{"compound": "In2Ga3P2As3", "space_group": "Imm2", "method": "HSE06 hybrid DFT", "unit cell volume [Å³]": 479.6, "number of formula units Z": 2}
{"compound": "CuAl3", "space_group": "P4/mmm", "method": "DFT (PBE)", "unit cell volume [Å³]": 60.49, "number of formula units Z": 1, "volume per atom [Å³]": 15.12}
{"compound": "Li4Ga2Al2Se3S5", "space_group": "P1", "method": "DFT (PBEsol)", "unit cell volume [Å³]": 337.4, "number of formula units Z": 1}
{"compound": "Sc3Ni3Ga", "space_group": "Cmcm", "method": "r2SCAN meta-GGA", "unit cell volume [Å³]": 448.6, "number of formula units Z": 4}
{"compound": "ordered In1.5Ga0.5O3", "space_group": "R3", "method": "r2SCAN+D3(BJ)-ATM", "unit cell volume (hexagonal axes, 30 atoms) [Å³]": 354.7}
{"compound": "Au3Zn2Al", "space_group": "Cmmm", "method": "r2SCAN meta-GGA", "unit cell volume (12 atoms) [Å³]": 188.9}
{"compound": "ordered K0.5Na0.5PdS2", "space_group": "C2/m", "method": "r2SCAN+rVV10", "unit cell volume [Å³]": 673.3, "number of atoms in the cell": 32}
{"compound": "cubic InN", "method": "vdW-DF3-opt1", "unit cell volume [Å³]": 124.6, "number of formula units Z": 4}
{"compound": "Al5Se8", "space_group": "F-43m", "method": "r2SCAN+rVV10", "unit cell volume [Å³]": 1124, "number of atoms in the cell": 52}
{"compound": "Mg2Hg2OF6", "space_group": "Pmmn", "method": "DFT (PBEsol)", "unit cell volume (22 atoms) [Å³]": 281.8}
{"compound": "Gd2YZn6Al6", "space_group": "Fmmm", "method": "MACE-MPA-0 (machine-learned potential)", "unit cell volume (Z = 4) [Å³]": 1127, "volume per atom [Å³]": 18.79}
{"compound": "TaMoCSn", "space_group": "Pmm2", "method": "DFT (PBE)", "unit cell volume (Z = 1) [Å³]": 74.24}
{"compound": "In2NP", "space_group": "Pmc21", "method": "DFT (PBEsol)", "unit cell volume (Z = 2) [Å³]": 158.9}
{"compound": "NaY2ScS4", "space_group": "C2/m", "method": "PET-OMat-S (machine-learned potential)", "unit cell volume [Å³]": 328.8, "number of atoms in the cell": 16}
{"compound": "In2GaNSb2", "space_group": "P3m1", "method": "PBE0-1/3+SOC", "unit cell volume [Å³]": 305.6, "number of atoms in the cell": 12}
{"compound": "bunsenite (NiO)", "method": "rigid-ion Morse (force field)", "remark": "not the ground state", "unit cell volume (Z = 4) [Å³]": 73.54}